Calculations on rhombohedral BaYTe2 [#166] with LDA yield a cell volume (hexagonal axes, 12 atoms) of 394.1 Å³.